First-principles data

r²SCAN+rVV10 run on SnAs2O5 (C2/c) finished: unit cell volume (Z = 4) = 412.5 Å³
DFT (r2SCAN) run on Os2FeSb (Fm-3m) finished: unit cell volume (Z = 4) = 241.4 Å³, volume per atom = 15.09 Å³
Stillinger-Weber (force field) run on CdZnS2 (F-43m) finished: conventional cell volume = 1419 Å³, number of formula units Z = 16, volume per atom = 22.17 Å³
DFT (r2SCAN) run on Cu13Al3 (Amm2) finished: cell volume (32 atoms) = 382.7 Å³, volume per atom = 11.96 Å³
DFT (r2SCAN) run on HfNi6Ge6 (P6/mmm) finished: conventional cell volume = 171.8 Å³, number of formula units Z = 1
EAM (force field) run on ZrTaPt8 (Cmmm) finished: unit-cell volume = 323.9 Å³, number of atoms in the cell = 20
rev-vdW-DF2 run on Pb3Cd2S5 (R3m) finished: volume of the unit cell (hexagonal axes, 30 atoms) = 802.0 Å³, volume per atom = 26.73 Å³
DFT (r2SCAN) run on Ba8Hf6O19 (P4/nmm) finished: volume of the unit cell (66 atoms) = 1076 Å³